{"compound": "Y2HfIn3", "space_group": "P4/mmm", "method": "r2SCAN", "density [g/cm³]": 7.964, "mean distance to the nearest neighbour [Å]": 3.195, "lattice constant a [Å]": 3.324, "lattice constant c [Å]": 13.23, "mean distance from the Y site to its 12 nearest neighbours [Å]": 3.291}
{"compound": "MgMn₃Ni₄", "space_group": "P4/mmm, no. 123", "method": "r2SCAN", "density [g/cm³]": 6.92, "energy above competing phases [meV/atom]": 6, "cohesive energy [eV/atom]": 4.00, "states at Fermi level [per eV per atom]": 0.26}